Simulation summary

triclinic C13H9N5O2 (P-1, no. 2) by r2SCAN + spin-orbit coupling → spin-orbit-induced spin splitting in the valence band 0.00 meV, α (VB spin splitting) 0.00 eV Å, spin splitting of the conduction band 0.00 meV, spin-splitting coefficient α for conduction electrons 0.00 eV Å
hexagonal Rb2HfSi3O9 (P63/m, no. 176) by r2SCAN + spin-orbit coupling → spin-orbit-induced spin splitting in the valence band 0.00 meV, α (VB spin splitting) 0.00 eV Å, spin splitting of the conduction band 0.00 meV, spin-splitting coefficient α for conduction electrons 0.00 eV Å
orthorhombic PbCdOF2 (Cmcm, no. 63) by r2SCAN + spin-orbit coupling → spin-orbit-induced spin splitting in the valence band 0.00 meV, α (VB spin splitting) 0.00 eV Å, spin splitting of the conduction band 0.00 meV, spin-splitting coefficient α for conduction electrons 0.00 eV Å
KBaHgAs (F-43m) by r2SCAN + spin-orbit coupling → spin-orbit-induced spin splitting in the valence band 6 meV, α (VB spin splitting) 0.23 eV Å, spin splitting of the conduction band 9 meV